AgErSi (P-62m, hexagonal); DFT-r2SCAN; 450 nm reflectance: 46 %; 550 nm reflectance: 46 %; 633 nm reflectance: 47 %; 650 nm reflectance: 47 %